Computed values

We ran PBEsol on LaV2Al20 in Fd-3m and found that its volume of the unit cell is 3040 Å³ and its number of formula units Z is 8.
When Ga6PAs5 in R3 is calculated with PBEsol, the volume of the unit cell (hexagonal axes, 36 atoms) is 799.1 Å³.
We ran CHGNet 0.3.0 (machine-learned potential) on MnTe in Fm-3m (remark: not the ground state) and found that its volume of the unit cell (Z = 4) is 189.8 Å³.
We ran GFN1-xTB (tight binding) on Ga4Al4NP7 in Cm and found that its volume of the unit cell is 664.5 Å³ and its number of atoms in the cell is 32.
We ran PET-OMat-S (machine-learned potential) on NiPt3Co4 in C222 and found that its volume of the unit cell is 205.3 Å³, its number of formula units Z is 2 and its volume per atom is 12.83 Å³.
When Mn3Ir in P63/mmc is calculated with PET-OMAD-S (machine-learned potential), the volume of the unit cell (Z = 2) is 89.99 Å³ and the volume per atom is 11.25 Å³.
When BaSr4N2S2 in C2/m is calculated with HSE06, the volume of the unit cell is 468.2 Å³ and the number of formula units Z is 2.
When NaNdMnWO6 in Pc is calculated with HSE06, the volume of the unit cell is 245.2 Å³ and the number of formula units Z is 2.
We ran HSE06+D3 on CoCrF7 in C2/m and found that its volume of the unit cell (Z = 4) is 453.2 Å³.
We ran HSE06 on NbPt6Sn in P4/mmm and found that its volume of the unit cell is 127.1 Å³ and its number of atoms in the cell is 8.
When ZnTe in P3m1 is calculated with r2SCAN, the volume of the unit cell is 457.3 Å³ and the number of atoms in the cell is 16.
We ran r²SCAN+D3(BJ) on Nb2MoS5Se in Cm and found that its volume of the unit cell is 346.8 Å³ and its number of atoms in the cell is 18.